1. Sr2Cu2S3 (space group C2/m), at 300 K: DFT-r2SCAN lattice component of thermal conductivity (κl) 3.0 W m⁻¹ K⁻¹, phonon thermal conductivity of the isotopically pure crystal 3.0 W m⁻¹ K⁻¹, κ_lat (grain size 100 nm) 2.2 W m⁻¹ K⁻¹, phonon thermal diffusivity 1.7 mm²/s, volumetric heat capacity at constant volume 1.73 MJ/(m³ K), heat-capacity-weighted anharmonic phonon linewidth as a percentage of frequency 3.4
2. Mg2MnSbO6 (space group P1, #1), for T = 600 K: r²SCAN+U lattice component of thermal conductivity (κl) 5.4 W m⁻¹ K⁻¹, phonon thermal conductivity of the isotopically pure crystal 5.4 W m⁻¹ K⁻¹, κ_lat (grain size 100 nm) 4.1 W m⁻¹ K⁻¹, phonon thermal diffusivity 1.5 mm²/s, volumetric heat capacity at constant volume 3.59 MJ/(m³ K), heat-capacity-weighted anharmonic phonon linewidth as a percentage of frequency 2.8
3. CaTe3O8 (space group C2/c), at 300 K: DFT-r2SCAN lattice component of thermal conductivity (κl) 4.1 W m⁻¹ K⁻¹, phonon thermal conductivity of the isotopically pure crystal 4.1 W m⁻¹ K⁻¹, κ_lat (grain size 100 nm) 2.9 W m⁻¹ K⁻¹, phonon thermal diffusivity 1.7 mm²/s, volumetric heat capacity at constant volume 2.35 MJ/(m³ K), heat-capacity-weighted anharmonic phonon linewidth as a percentage of frequency 1.7
4. Sc4Zr3O12 (space group P-1, #2), for T = 300 K: DFT-r2SCAN lattice thermal conductivity (κl) along [100] 3.3 W m⁻¹ K⁻¹, lattice thermal conductivity along the b axis 3.8 W m⁻¹ K⁻¹, lattice thermal conductivity along the c axis 3.4 W m⁻¹ K⁻¹
5. CsKCa2Sb2 (space group P4mm, #99), for T = 300 K: r²SCAN+rVV10 lattice thermal conductivity (κl) along [100] 1.3 W m⁻¹ K⁻¹, lattice thermal conductivity along the b axis 1.3 W m⁻¹ K⁻¹, lattice thermal conductivity along the c axis 0.47 W m⁻¹ K⁻¹
6. defect chalcopyrite ZnGa2S4 (space group I-4, #82), for T = 600 K: DFT-r2SCAN lattice thermal conductivity (κl) along [100] 6.2 W m⁻¹ K⁻¹, lattice thermal conductivity along the b axis 6.2 W m⁻¹ K⁻¹, lattice thermal conductivity along the c axis 8.2 W m⁻¹ K⁻¹
7. Ba2TeSe (space group R-3m), at 600 K: r²SCAN+rVV10 lattice component of thermal conductivity (κl) 2.5 W m⁻¹ K⁻¹, phonon thermal conductivity of the isotopically pure crystal 2.5 W m⁻¹ K⁻¹, κ_lat (grain size 100 nm) 2.1 W m⁻¹ K⁻¹, phonon thermal diffusivity 2.4 mm²/s, volumetric heat capacity at constant volume 1.04 MJ/(m³ K), heat-capacity-weighted anharmonic phonon linewidth as a percentage of frequency 2.7
8. K4ZnAs2 (space group R-3m, #166), for T = 300 K: r²SCAN+rVV10 lattice component of thermal conductivity (κl) 1.3 W m⁻¹ K⁻¹, phonon thermal conductivity of the isotopically pure crystal 1.3 W m⁻¹ K⁻¹, κ_lat (grain size 100 nm) 1.1 W m⁻¹ K⁻¹, phonon thermal diffusivity 1.2 mm²/s, volumetric heat capacity at constant volume 1.13 MJ/(m³ K), heat-capacity-weighted anharmonic phonon linewidth as a percentage of frequency 3.5
9. MoPt2-type VPt2 (space group Immm), at 600 K: DFT-r2SCAN (remark: metallic, and in good metals electrons carry most of the heat; by PBEsol, their part is 55 W/(m K) at 300 K; the lattice part leaves out scattering by electrons, so may be too high) lattice thermal conductivity (κl) along [100] 6.4 W m⁻¹ K⁻¹, lattice thermal conductivity along the b axis 3.5 W m⁻¹ K⁻¹, lattice thermal conductivity along the c axis 2.9 W m⁻¹ K⁻¹
10. BaMg5Si3 (space group Cmcm, #63), for T = 300 K: DFT-r2SCAN lattice component of thermal conductivity (κl) 1.7 W m⁻¹ K⁻¹, phonon thermal conductivity of the isotopically pure crystal 1.7 W m⁻¹ K⁻¹, κ_lat (grain size 100 nm) 1.5 W m⁻¹ K⁻¹, phonon thermal diffusivity 1.1 mm²/s, volumetric heat capacity at constant volume 1.63 MJ/(m³ K), heat-capacity-weighted anharmonic phonon linewidth as a percentage of frequency 3.2
11. Ag2GaBO4 (space group I-4), at 300 K: DFT-r2SCAN lattice thermal conductivity (κl) along [100] 1.6 W m⁻¹ K⁻¹, lattice thermal conductivity along the b axis 1.6 W m⁻¹ K⁻¹, lattice thermal conductivity along the c axis 1.2 W m⁻¹ K⁻¹
12. Lu2GeO5 (space group P21/c), at 600 K: DFT-r2SCAN lattice component of thermal conductivity (κl) 1.8 W m⁻¹ K⁻¹, phonon thermal conductivity of the isotopically pure crystal 1.8 W m⁻¹ K⁻¹, κ_lat (grain size 100 nm) 1.5 W m⁻¹ K⁻¹, phonon thermal diffusivity 0.61 mm²/s, volumetric heat capacity at constant volume 2.99 MJ/(m³ K), heat-capacity-weighted anharmonic phonon linewidth as a percentage of frequency 5.2
13. ZnAlPS (space group R3m, #160), for T = 600 K: DFT-r2SCAN lattice component of thermal conductivity (κl) 9.6 W m⁻¹ K⁻¹, phonon thermal conductivity of the isotopically pure crystal 9.7 W m⁻¹ K⁻¹, κ_lat (grain size 100 nm) 5.4 W m⁻¹ K⁻¹, phonon thermal diffusivity 4.8 mm²/s, volumetric heat capacity at constant volume 1.99 MJ/(m³ K), heat-capacity-weighted anharmonic phonon linewidth as a percentage of frequency 2.0
14. Cd2P3Cl (space group C2/c, #15), for T = 300 K: DFT-r2SCAN lattice thermal conductivity (κl) along [100] 2.0 W m⁻¹ K⁻¹, lattice thermal conductivity along the b axis 1.3 W m⁻¹ K⁻¹, lattice thermal conductivity along the c axis 2.4 W m⁻¹ K⁻¹
15. Tl4Ce3YS8 (space group R-3m), at 300 K: r²SCAN+rVV10 lattice thermal conductivity (κl) along [100] 1.6 W m⁻¹ K⁻¹, lattice thermal conductivity along the b axis 1.6 W m⁻¹ K⁻¹, lattice thermal conductivity along the c axis 1.1 W m⁻¹ K⁻¹
16. BiTeCl (space group P63mc, #186), for T = 300 K: r²SCAN+rVV10 lattice thermal conductivity (κl) along [100] 3.3 W m⁻¹ K⁻¹, lattice thermal conductivity along the b axis 3.3 W m⁻¹ K⁻¹, lattice thermal conductivity along the c axis 0.81 W m⁻¹ K⁻¹
17. CaFe3O5 (space group Cmcm, #63), for T = 300 K: r²SCAN+U lattice component of thermal conductivity (κl) 5.8 W m⁻¹ K⁻¹, phonon thermal conductivity of the isotopically pure crystal 5.8 W m⁻¹ K⁻¹, κ_lat (grain size 100 nm) 4.4 W m⁻¹ K⁻¹, phonon thermal diffusivity 1.9 mm²/s, volumetric heat capacity at constant volume 3.10 MJ/(m³ K), heat-capacity-weighted anharmonic phonon linewidth as a percentage of frequency 3.0
18. ZnIn2SnAs4 (space group I-42m, #121), for T = 300 K: r²SCAN+rVV10 lattice component of thermal conductivity (κl) 17 W m⁻¹ K⁻¹, phonon thermal conductivity of the isotopically pure crystal 17 W m⁻¹ K⁻¹, κ_lat (grain size 100 nm) 5.7 W m⁻¹ K⁻¹, phonon thermal diffusivity 11 mm²/s, volumetric heat capacity at constant volume 1.48 MJ/(m³ K), heat-capacity-weighted anharmonic phonon linewidth as a percentage of frequency 1.2
19. Sr2FeO3 (space group Immm), at 300 K: r²SCAN+U lattice thermal conductivity (κl) along [100] 5.4 W m⁻¹ K⁻¹, lattice thermal conductivity along the b axis 7.9 W m⁻¹ K⁻¹, lattice thermal conductivity along the c axis 7.0 W m⁻¹ K⁻¹
20. Mn2ZrGe4O12 (space group P4/nbm, #125), for T = 300 K: r²SCAN+U lattice thermal conductivity (κl) along [100] 3.8 W m⁻¹ K⁻¹, lattice thermal conductivity along the b axis 3.8 W m⁻¹ K⁻¹, lattice thermal conductivity along the c axis 4.5 W m⁻¹ K⁻¹
21. Sc2S3 (space group R-3, #148), for T = 600 K: DFT-r2SCAN lattice thermal conductivity (κl) along [100] 3.3 W m⁻¹ K⁻¹, lattice thermal conductivity along the b axis 3.3 W m⁻¹ K⁻¹, lattice thermal conductivity along the c axis 2.2 W m⁻¹ K⁻¹
22. Sn5O6 (space group P21/c), at 600 K: r²SCAN+rVV10 lattice thermal conductivity along the c axis 3.1 W m⁻¹ K⁻¹
23. MnTaWO6 (space group P42nm), at 600 K: r²SCAN+U lattice thermal conductivity (κl) along [100] 3.6 W m⁻¹ K⁻¹, lattice thermal conductivity along the b axis 3.6 W m⁻¹ K⁻¹, lattice thermal conductivity along the c axis 3.0 W m⁻¹ K⁻¹
24. CuGaSiSe4 (space group I-4), at 600 K: DFT-r2SCAN lattice thermal conductivity (κl) along [100] 2.9 W m⁻¹ K⁻¹, lattice thermal conductivity along the b axis 2.9 W m⁻¹ K⁻¹, lattice thermal conductivity along the c axis 4.1 W m⁻¹ K⁻¹